Calculated properties

[DFT (r2SCAN)] orthorhombic Sr2CoPdAs4 (Amm2): Sr 4d partial density of states at the Fermi level per eV per Sr atom = 0.14, Co 3d partial density of states at the Fermi level per eV per Co atom = 0.87, Pd 4d partial density of states at the Fermi level per eV per Pd atom = 0.21, As 4s partial density of states at the Fermi level per eV per As atom = 0.028, As 4p partial density of states at the Fermi level per eV per As atom = 0.26